Computed values

molybdenum(IV) telluride (P-6m2, No. 187) by HSE → calculated 1L band gap 1.51 eV